Simulation summary

mBEEF predicts that TaNbGe2Si2 (Amm2) has a volume of the conventional unit cell of 180.8 Å³, a number of atoms in the cell of 12 and a volume per atom of 15.07 Å³.

DFT-r2SCAN predicts that ZrRhAl2 (Cmcm) has a volume of the conventional unit cell (16 atoms) of 269.3 Å³ and a volume per atom of 16.83 Å³.

DFT-r2SCAN gives Ba2Zn4Bi3P (C222) a volume of the conventional unit cell of 526.9 Å³ and a number of atoms in the cell of 20.

rev-vdW-DF2 predicts that W2TeSe3 (P3m1) has a volume of the conventional unit cell of 130.8 Å³ and a number of atoms in the cell of 6.